Computed values

Crystal  Method  Theoretical band-gap energy [eV]
CrVO4-type TlPO4  r2SCAN+rVV10  1.4